DFT results

Compound	Symmetry	Case	Method	Remark	Result	lab value
triclinic RuPb₄P₄	P1	-	MACE-MPA-0 (machine-learned potential)	-	softest optical mode frequency at q = 0 (negative if unstable) 38.73 cm-1	-
monoclinic Na₂Mn₃PuS₆	C2/m	-	r2SCAN	-	absolute value of the spin moment μS at the Mn site (SOC included) 4.30 μB; absolute value of the spin moment μS at the Pu site (SOC included) 4.08 μB	-
tetragonal CsRb₂IrO₄	I-4m2	neutral vacant O site (VO), 32-atom cell	r2SCAN	-	mean outward relaxation of the nearest neighbours around the defect 0.260 Å; maximum host-atom displacement Δr_max 0.603 Å	-
orthorhombic Sc₆NiZn₅	Immm	-	PET-OMat-S (machine-learned potential)	-	enthalpy of formation -0.4 eV/atom	-
KAu3S2	R-3m	-	r2SCAN	-	volume per atom 22 A^3/atom	-
LaOI on PtSSe	-	-	r2SCAN+rVV10 with HSE06 band edges	this method failed a lab check: barrier for holes	valence band offset Ev(PtSSe) − Ev(LaOI) 1.02 eV	-
Y2Au2Hg3	C2/m	-	LDA	doubtful: it includes the strain energy of another functional's geometry	enthalpy of formation -0.7 eV/atom	-
Rb2MgSnTe4	I-42m	-	PBEsol	doubtful	ε(0) 10	-
cubic Ti₃Al₂O	P4₁32	-	r2SCAN with the coupling to phonons	-	γ (r2SCAN, with SOC correction if any) 8.66 mJ/(mol K²)	-
cubic MgTiIr₂	Fm-3m	-	r2SCAN	-	average self-force constant of Mg 168 N/m; average self-force constant of Ti 196 N/m; average self-force constant of Ir 224 N/m	-
type-I clathrate Si	Pm-3n	-	HSE06	-	theoretical E_gap 1.9 eV	Si (phase not stated): band gap 1.12 eV (indirect, intrinsic)
monoclinic KAm₂NbO₆	C2/m	-	r2SCAN shifted to the HSE06 gap	-	direct optical absorption onset E_onset at 1 μm⁻¹ 3.01 eV; theoretical absorption threshold measured from the band-gap energy 0.05 eV; direct optical absorption onset E_onset at 10 μm⁻¹ 4.76 eV; α_direct at λ = 589 nm 0.00 per μm; photovoltaic efficiency limit of a 0.5 μm film from direct optical transitions 4.2 %	-
CoCO3	R-3c	-	r2SCAN+U	-	TN 19 K; mean-field ordering temperature 24 K; θCW -26 K; magnon band width 4.3 meV; largest spin-wave velocity 1.6 km s⁻¹	Néel temperature 18 K, Curie-Weiss temperature -52 K
Hf2Zn3Ga	Fmmm	-	r2SCAN	-	ωp 3.81 eV; vF,rms 4.98 ×10⁵ m/s; figure of merit ρ0λ 17.5 ×10⁻¹⁶ Ω m²; min. plasma freq. 3.60 eV; maximum plasma frequency 4.12 eV; resistivity × MFP along the best axis 16.2 ×10⁻¹⁶ Ω m²	-
monoclinic NiGeO₃	P2₁/c	-	r2SCAN+U	-	G-modulus 61 GPa; modulus of elasticity in tension 158 GPa	-
monoclinic CuZnGe₂O₆	C2/c	-	r2SCAN	has imaginary modes	most negative vibrational frequency of the lattice -53 cm-1; high-frequency edge of the phonon DOS 867 cm-1; maximum ωLO(Γ) 847 cm-1	-